According to DFT (r2SCAN), Ga2TeS2 [Cc] has a net moment of 0.00 μB/formula unit.

According to DFT (r2SCAN), Sc2MnAu3 [C2/m] has a net moment of 0.00 μB/formula unit.

At the r2SCAN+rVV10 level, Sr2Se3 [P-1] shows a net moment of 0.00 μB/formula unit.

According to vdW-DF, Co3CuAl [P2/m] (remark: another spin order may be lower) has a net moment of 3.58 μB/formula unit.

According to DFT (r2SCAN), CsCuHgS2 [Cm] has a net moment of 0.00 μB/formula unit.

At the DFT (r2SCAN) level, KInSb4 [Pnma] shows a net moment of 0.00 μB/formula unit.

At the DFT (r2SCAN) level, Na2CrH5 [Pnma] shows a net moment of 0.00 μB/formula unit.

At the hybrid DFT (HSE06) level, Fe5Ni7 [C2/m] (remark: doubtful: the cells may be in different spin or electronic states, so their differences needn't come from the stated change) shows a net moment of 20.18 μB/formula unit.

At the DFT (r2SCAN) level, Li2MgZn [F-43m] shows a net moment of 0.00 μB/formula unit.

According to DFT (LDA), CoIr7 [Fm-3m] has a net moment of 0.00 μB/formula unit.

At the DFT (r2SCAN) level, Pt2SnO6 [Pnnm] shows a net moment of 0.00 μB/formula unit.

According to hybrid DFT (HSE06), antiperovskite Er3InN (remark: other calculations of this phase find no net moment) has a net moment of 9.22 μB/formula unit.

According to r2SCAN+rVV10, Rb2Ni3O4 [R-3m] has a net moment of 0.00 μB/formula unit.

According to r2SCAN+rVV10, Hg2TeI2 [P41212] has a net moment of 0.00 μB/formula unit.

At the r2SCAN+rVV10 level, Ra2Ba2O(O2)3 [C2/m] shows a net moment of 0.00 μB/formula unit.

According to HSE06+D3, Ga3W2S7 [P-6] has a net moment of 0.00 μB/formula unit.

According to hybrid DFT (HSE06), Mg3GeS4 [Pmmn] has a net moment of 0.00 μB/formula unit.

At the DFT (r2SCAN) level, CaIr4B4 [P42/n] shows a net moment of 0.00 μB/formula unit.

According to DFT (r2SCAN), TiO2 [Imma] has a net moment of 0.00 μB/formula unit.

According to DFT (r2SCAN), MgCd3Te4 [I-42m] has a net moment of 0.00 μB/formula unit.

According to DFT (r2SCAN), La2ZnTiO6 [R-3] has a net moment of 0.00 μB/formula unit.

At the r2SCAN+rVV10 level, Sb2O3 [P-3c1] shows a net moment of 0.00 μB/formula unit.

According to r2SCAN+U, MoO3 [P21] has a net moment of 0.00 μB/formula unit.

According to DFT (r2SCAN), Mg3Ir3Ga2 [P-4m2] has a net moment of 0.00 μB/formula unit.